trigonal V5Mo in P-3m1 by DFT-r2SCAN => net moment 0.00 μB/formula unit
V2FeSi2 in P4/mbm by DFT-r2SCAN => net moment 0.00 μB/formula unit
tetragonal Ba2Cu2CoO2S2 in I4/mmm by PBEsol+SOC (remark: other calculations of this phase find no net moment) => net moment 2.09 μB/formula unit
tetragonal YOCl in P4/nmm by HSE06+D3 => net moment 0.00 μB/formula unit
CaZnSi3O8 in P-1 by DFT-r2SCAN => net moment 0.00 μB/formula unit
orthorhombic CoPd in Pmma by DFT-PBEsol (remark: doubtful) => net moment 2.23 μB/formula unit
cubic Zr31TcN32 in Pm-3m by DFT-PBEsol => net moment 0.00 μB/formula unit
monoclinic CuZrI6 in C2 by r2SCAN+rVV10 => net moment 0.00 μB/formula unit
orthorhombic NiFeGaO4 in Imma by PBE+U => net moment 3.00 μB/formula unit
monoclinic Sc6O5N in C2/m by DFT-r2SCAN => net moment 0.00 μB/formula unit
HfO2 in P42/nmc by r2SCAN+rVV10 => net moment 0.00 μB/formula unit
orthorhombic Ta3VMo2Si12 in C222 by DFT-r2SCAN => net moment 0.00 μB/formula unit
tetragonal Ti2FeNiIr2Ga2 in P-4m2 by DFT-r2SCAN => net moment 0.00 μB/formula unit
Sm2Pt2O7 in Fd-3m by DFT-r2SCAN (remark: 4f moments left out) => net moment 0.00 μB/formula unit
rhombohedral Tl2PbOsO6 in R-3 by DFT-r2SCAN => net moment 0.00 μB/formula unit
HgIr2O4 in Fd-3m by DFT-r2SCAN => net moment 0.00 μB/formula unit
ZrVSe2Te2 in P3m1 by rVV10 (remark: another spin order may be lower) => net moment 1.18 μB/formula unit
triclinic Fe4Co6NiPd5 in P-1 by DFT-PBEsol (remark: another spin order may be lower) => net moment 23.13 μB/formula unit
HfZrVSe6 in P3m1 by DFT-r2SCAN (remark: another spin order may be lower) => net moment 2.01 μB/formula unit
triclinic CoMn2ReO6 in P-1 by PBE+U => net moment 2.0 μB/formula unit
orthorhombic SrRh2Ga5 in Immm by DFT-r2SCAN => net moment 0.00 μB/formula unit
LiBC in F-43m by DFT-r2SCAN => net moment 0.00 μB/formula unit
orthorhombic Sc6Ir5Pt in Cmmm by DFT-r2SCAN => net moment 0.27 μB/formula unit
rhombohedral Os4GeSi3 in R3 by DFT-r2SCAN => net moment 0.00 μB/formula unit
perovskite InCrO3 by DFT-r2SCAN => net moment 0.00 μB/formula unit
olivine Li2ZnBr4 by r2SCAN+rVV10 => net moment 0.00 μB/formula unit
monoclinic Cr2MnZnF8 in C2/m by vdW-DF2 (remark: not the ground state) => net moment 13.00 μB/formula unit
ZrSiH in Cmcm by DFT-r2SCAN => net moment 0.00 μB/formula unit
monoclinic ZrVSi2O7 in C2 by DFT-r2SCAN (remark: other calculations of this phase find no net moment) => net moment 3.00 μB/formula unit
tetragonal VTaO4 in I-4m2 by DFT-PBEsol (remark: other calculations of this phase find no net moment) => net moment 1.92 μB/formula unit
orthorhombic YScO3 in Pnma by DFT-r2SCAN => net moment 0.00 μB/formula unit
B2 RbF by DFT-r2SCAN => net moment 0.00 μB/formula unit